First-principles data

dithallium oxide, freestanding sheet, double layer, interlayer rotation 180°, Tl–Tl eclipsed across the interface
functional: MACE-MPA-0 (machine-learned potential)
interlayer binding energy of the bilayer: 0.021 J/m^2

SnZnTe2, freestanding sheet, double layer, interlayer rotation 180°, Te–Te eclipsed across the interface
functional: PET-OMat-S+D3(BJ) (machine-learned potential)
interlayer binding energy of the bilayer: 0.229 J/m^2

zirconium disulphide, freestanding sheet, parallel-stacked bilayer with S directly above non-interfacial S
functional: SevenNet-0+D3(BJ) (machine-learned potential)
interlayer binding energy of the bilayer: 0.397 J/m^2

ZrAsBr, freestanding sheet, bilayer, parallel stacking, As over As
functional: PET-OMat-S+D3(BJ) (machine-learned potential)
interlayer binding energy of the bilayer: 0.364 J/m^2

BiSbSTe2, sheet, two layers, parallel, Te over Te
functional: PBE+D3(BJ)
interlayer binding energy of the bilayer: 0.413 J/m^2

platinum(IV) selenide, freestanding sheet, bilayer, 180° twist, Se above subsurface Se
functional: PET-OMAD-S+D3(BJ) (machine-learned potential)
interlayer binding energy of the bilayer: 0.837 J/m^2

SbGaSe2S, freestanding sheet, bilayer, parallel stacking, Se over Se
functional: PET-MAD-S 1.6+D3(BJ) (machine-learned potential)
interlayer binding energy of the bilayer: 0.385 J/m^2

magnesium diiodide, freestanding sheet, 2L, parallel, top-layer I over bottom-layer Mg
functional: PET-MAD-S 1.6+D3(BJ) (machine-learned potential)
interlayer binding energy of the bilayer: 0.192 J/m^2

SiSSe, freestanding sheet, 2L, parallel, top-layer Se over bottom-layer S
functional: PET-OMAD-S+D3(BJ) (machine-learned potential)
interlayer binding energy of the bilayer: 0.346 J/m^2

plumbous iodide, freestanding sheet, bilayer, 180° twist, I above subsurface I
functional: r2SCAN+D3(BJ)
interlayer binding energy of the bilayer: 0.160 J/m^2

GeBrI, freestanding sheet, bilayer, one layer rotated by 180°, I directly above Br
functional: rev-vdW-DF2
interlayer binding energy of the bilayer: 0.134 J/m^2

In2SeS, sheet, two layers, turned 180°, Se over S
functional: PBE+D3(BJ)
interlayer binding energy of the bilayer: 0.185 J/m^2